crystal	space group	case	method	remark	result
Li13I17	Fmm2	-	r²SCAN	-	clamped-ion dielectric permittivity ε(∞) 4.04
RuCrNbTa	P4mm	-	MS-PBEl	doubtful: it includes the strain energy of another functional's geometry	ΔHf -0.25 eV per atom
C8H7N3O3S	P-1	-	r²SCAN + spin-orbit coupling	-	spin splitting of the valence band 0.00 meV; linear-in-k valence-band spin-splitting parameter 0.00 eV Å; conduction-band spin splitting 0.00 meV; coefficient α of the linear-in-k spin splitting in the conduction band 0.00 eV Å
Pd5Mn2V	Pbam	-	r²SCAN	-	average QTAIM charge of V 1.08 e; average QTAIM charge of Mn 0.84 e; average QTAIM charge of Pd -0.55 e
CoAsP	P2_1	-	r²SCAN	-	bulk modulus B0 157 GPa
GaAgSc	Imm2	-	r²SCAN	-	average volume per atom 18.5 Å3/atom
MgBr2	P-3m1	-	r²SCAN+U	-	net magnetization 0.00 μ_B/atom
LuZrGe	P4/nmm	on the lattice of ScZrGe	PBEsol	-	electronic DOS in a window of about ±0.2 eV centered on the Fermi energy 0.728 states/eV per atom; direction-averaged Drude plasma frequency 3.649 eV; in-plane Drude plasma frequency 3.974 eV; ħω_p,c 2.894 eV; bulk resistivity × MFP, directional mean 15.20 10⁻¹⁶ Ω m²; (ρλ)_ab 12.88 10⁻¹⁶ Ω m²
Y5CSe4	I4/mmm	-	r²SCAN	-	average Bader volume per Y atom 15.8 Å3; average Bader volume per C atom 24.1 Å3; average Bader volume per Se atom 30.9 Å3
HfZr3	Pmmn	-	r²SCAN	-	average volume per atom 23.2 Å3/atom
Ru3Mo2W3	Pm	15 GPa	r²SCAN	-	average volume per atom 14.5 Å3/atom
Nb4SnBa6O18	R-3m	hydrogen interstitial defect, in the growth regime where the defect forms most readily	r²SCAN with HSE06 band edges	-	defect formation energy at the valence band maximum (q = +1) -2.34 eV; defect formation energy at the valence band maximum (q = 0) 1.65 eV; defect formation energy at the valence band maximum (q = -1) 6.26 eV